ScCoGa (space group C2/m, No. 12)
functional: r²SCAN
unit cell volume (12 atoms): 190.2 Å³
volume per atom: 15.85 Å³